{"compound": "NbRhP (niobium rhodium phosphide)", "space_group": "Pnma", "system": "(210)-oriented surface", "method": "r2SCAN", "adsorption energy of intact H2 (r²SCAN) [eV]": -0.39}